Calculated properties

NbIrPb (F-43m) by PET-OMAD, Reuss's bound at 300 K (on a structure that the potential relaxed and DFT didn't) -> MLFF Reuss bound on the bulk modulus at T = 300 K 164 GPa
Sc3Zr3OsSn2 (P-62m) by a learned potential, Reuss's bound at 300 K, on a structure that the potential relaxed and DFT didn't -> MLFF Reuss bound on the bulk modulus at T = 300 K 88.5 GPa
NbSbO₄F₂ (Ima2) by PET-OMAD, Reuss's bound at 300 K (on a structure that the potential relaxed and DFT didn't) -> MLFF Reuss bound on the bulk modulus at T = 300 K 73 GPa
Mo₄Ni₃Al₅B₄ (Pmmm) by a learned potential, Reuss's bound at 300 K, on a structure that the potential relaxed and DFT didn't -> MLFF Reuss bound on the bulk modulus at T = 300 K 196.9 GPa
ZnSO2 (P-1) by PET-MAD, Reuss's bound at 300 K (on a structure that the potential relaxed and DFT didn't) -> MLFF Reuss bound on the bulk modulus at T = 300 K 37 GPa
PrNi₅As₃ (Cmcm) by a learned potential, Reuss's bound at 300 K, on a structure that the potential relaxed and DFT didn't -> MLFF Reuss bound on the bulk modulus at T = 300 K 141.8 GPa
La₂Al₃Ge₄ (Cmce) by a learned potential, Reuss's bound at 300 K, on a structure that the potential relaxed and DFT didn't -> MLFF Reuss bound on the bulk modulus at T = 300 K 73.2 GPa
Hg3Pb4 (I-43d) by a learned potential, Reuss's bound at 300 K, on a structure that the potential relaxed and DFT didn't -> MLFF Reuss bound on the bulk modulus at T = 300 K 43.6 GPa